Simulation summary

CdCON2H4Cl2 in P-1
functional: r²SCAN+rVV10
shortest N–H distance: 1.01 Å
shortest C–O distance: 1.27 Å
shortest Cd–O distance: 2.24 Å
shortest H–Cl distance: 2.36 Å

Rb2NaP in P63/mmc
functional: r²SCAN+rVV10
u_rms of Rb along c at 298 K: 0.158 Å
rms vibrational amplitude of rubidium in a direction perpendicular to c at 298 K: 0.168 Å
u_rms of Na along c at 298 K: 0.187 Å
rms vibrational amplitude of sodium in a direction perpendicular to c at 298 K: 0.156 Å
u_rms of P along c at 298 K: 0.150 Å
rms vibrational amplitude of phosphorus in a direction perpendicular to c at 298 K: 0.125 Å

BeMg3S2Se2 in R3m
functional: PBEsol
remark: without LO-TO splitting
highest Γ-point phonon frequency: 582 cm-1

K2CdSn in Cmcm
functional: r²SCAN
Vzz at the Sn nucleus: -4.96 ×10²¹ V/m²
quadrupole asymmetry parameter for tin: 0.77

Rh2Ni2AsP in P4mm
functional: PBEsol+DMFT
largest lasting magnetic moment of any d shell in the paramagnetic regime: 0.026 Bohr magnetons
largest instantaneous d-shell moment m_inst: 1.193 Bohr magnetons
quasi-particle mass in units of the bare band mass: 1.166

praseodymium niobate in C2/c, T/K = 300
functional: r²SCAN
phonon frequency below which 50% of the heat is carried: 68 cm-1
phonon frequency below which 90% of the heat is carried: 275 cm-1

Hf2TiZn6 in P6/mmm
functional: r²SCAN
density of states at the Fermi level: 0.64 per eV per atom

InGa2Sb3 in Pmm2
functional: AM05
remark: doubtful: it includes the strain energy of another functional's geometry
formation energy per atom: -0.1 eV per atom